Simulation summary

* NaZnHf2F11 (space group C2/m, #12): r²SCAN hole effective mass along b 1.2 mₑ